DFT results

compound; space group; functional; result
TlO(OH); No. 31; DFT (r2SCAN); "unit-cell volume 90.56 Å³; number of formula units Z 2; volume per atom 11.32 Å³"
Li2FeGe2O6; No. 43; PBE+U; unit cell volume (88 atoms) 1136 Å³
Y(OH)F2·H2O; No. 12; r²SCAN+rVV10; "unit cell volume (Z = 4) 295.4 Å³; volume per atom 9.230 Å³"
Nd2CoO4; I4/mmm; DFT (PBE); unit cell volume (14 atoms) 178.0 Å³
PtCoNi2Al4; No. 38; DFT (PBEsol); "cell volume 196.5 Å³; number of formula units Z 2"
KSr3Zn2; No. 99; DFT (LDA); "unit cell volume 209.6 Å³; number of atoms in the cell 6; volume per atom 34.94 Å³"
LaZnGe; P63/mmc; DFT (r2SCAN); "cell volume V 138.9 Å³; number of formula units Z 2; volume per atom 23.14 Å³"
PbCdSn2S4; Pm; rVV10; "unit cell volume 202.3 Å³; number of formula units Z 1"